1. triclinic C8H9BrF3NO [P1, no. 1]: r2SCAN+rVV10 electrons per atom (filled shells, C 2p) 2.6, band centre from the valence band top (filled shells, C 2p) -4.83 eV, electrons per atom (filled shells, H 1s) 0.7, band centre from the valence band top (filled shells, H 1s) -4.94 eV, electrons per atom (filled shells, O 2p) 4.7, band centre from the valence band top (filled shells, O 2p) -3.16 eV
2. trigonal NiIrAsO6 [P-31c, no. 163]: r2SCAN+U electrons per atom (filled shells, Ni 3d) 8.2, band centre from the Fermi level (filled shells, Ni 3d) -3.76 eV, electrons per atom (filled shells, Ir 5d) 6.4, band centre from the Fermi level (filled shells, Ir 5d) -4.30 eV, electrons per atom (filled shells, As 4s) 0.7, band centre from the Fermi level (filled shells, As 4s) -10.30 eV
3. monoclinic EuV2O6 [C2/m, no. 12]: r2SCAN meta-GGA electrons per atom (filled shells, O 2p) 4.8, band centre from the Fermi level (filled shells, O 2p) -4.74 eV
4. orthorhombic Y3Zn8Ga3 [Immm, no. 71]: r2SCAN meta-GGA electrons per atom (filled shells, Y 4d) 2.6, band centre from the Fermi level (filled shells, Y 4d) -2.14 eV, electrons per atom (filled shells, Zn 3d) 9.9, band centre from the Fermi level (filled shells, Zn 3d) -7.53 eV, electrons per atom (filled shells, Ga 4s) 1.3, band centre from the Fermi level (filled shells, Ga 4s) -6.48 eV
5. monoclinic LaAg2Sn2 [P2_1/m, no. 11]: r2SCAN meta-GGA electrons per atom (filled shells, Sn 5s) 1.5, band centre from the Fermi level (filled shells, Sn 5s) -7.49 eV, electrons per atom (filled shells, Sn 5p) 3.0, band centre from the Fermi level (filled shells, Sn 5p) -2.69 eV
6. hexagonal SrAu3Ga [P6_3/mmc, no. 194]: r2SCAN meta-GGA electrons per atom (filled shells, Au 5d) 9.7, band centre from the Fermi level (filled shells, Au 5d) -4.77 eV, electrons per atom (filled shells, Ga 4s) 1.3, band centre from the Fermi level (filled shells, Ga 4s) -6.82 eV, electrons per atom (filled shells, Ga 4p) 2.5, band centre from the Fermi level (filled shells, Ga 4p) -3.89 eV
7. orthorhombic Eu2O2(CO3) [Cmcm, no. 63]: r2SCAN meta-GGA electrons per atom (filled shells, Eu 5d) 1.1, band centre from the valence band top (filled shells, Eu 5d) -3.04 eV, electrons per atom (filled shells, Eu 4f) 6.2, band centre from the valence band top (filled shells, Eu 4f) -1.07 eV, electrons per atom (filled shells, C 2p) 1.4, band centre from the valence band top (filled shells, C 2p) -6.99 eV
8. tetragonal RbAcNb2O7 [P4/mmm, no. 123]: r2SCAN meta-GGA electrons per atom (filled shells, Nb 4d) 2.5, band centre from the valence band top (filled shells, Nb 4d) -3.79 eV, electrons per atom (filled shells, O 2p) 4.8, band centre from the valence band top (filled shells, O 2p) -2.34 eV
9. orthorhombic Ca2Co2RhIr2B4 [Fmmm, no. 69]: r2SCAN meta-GGA electrons per atom (filled shells, Co 3d) 7.9, band centre from the Fermi level (filled shells, Co 3d) -1.65 eV, electrons per atom (filled shells, Rh 4d) 8.3, band centre from the Fermi level (filled shells, Rh 4d) -2.93 eV, electrons per atom (filled shells, Ir 5d) 7.9, band centre from the Fermi level (filled shells, Ir 5d) -3.93 eV
10. orthorhombic Cs2HfTe3 [Cmcm, no. 63]: r2SCAN+rVV10 electrons per atom (filled shells, Cs 5p) 6.0, band centre from the valence band top (filled shells, Cs 5p) -8.74 eV, electrons per atom (filled shells, Hf 5d) 2.8, electrons per atom (filled shells, Te 5s) 1.8, band centre from the valence band top (filled shells, Te 5s) -10.33 eV, electrons per atom (filled shells, Te 5p) 4.8
11. hexagonal ordered Mg0.25Zn0.75 [P6_3/mmc, no. 194]: r2SCAN meta-GGA electrons per atom (filled shells, Zn 3d) 10, band centre from the Fermi level (filled shells, Zn 3d) -7.94 eV
12. tetragonal Ba2Pd3PtAs4 [P-4m2, no. 115]: r2SCAN meta-GGA electrons per atom (filled shells, Ba 5p) 6.0, band centre from the Fermi level (filled shells, Ba 5p) -13.22 eV, electrons per atom (filled shells, Pd 4d) 9.3, band centre from the Fermi level (filled shells, Pd 4d) -3.25 eV, electrons per atom (filled shells, Pt 5d) 9.1, band centre from the Fermi level (filled shells, Pt 5d) -3.27 eV